DFT results

1. BiTeO4 in C2, O vacancy, site 4c at 0.1 0.3 0.36: HSE (0/+2) thermodynamic transition level above the valence band edge 1.58 eV, (0/+2) thermodynamic transition level below the conduction band edge 2.16 eV
2. AsP₂ in C2/m: r2SCAN+rVV10 bulk elastic modulus 25 GPa
3. Ba₂H₂O₃₄PdS₁₀ in P1̄: r²SCAN elastic constant C11 44.5 GPa, elastic constant C12 23.8 GPa, elastic constant C13 15.8 GPa, elastic constant C22 53.7 GPa, elastic constant C23 23.4 GPa, elastic constant C33 47.3 GPa
4. Cu₄PtZr in F4̄3m: r²SCAN elastic constant C11 292 GPa, elastic constant C12 130 GPa, elastic constant C44 72.1 GPa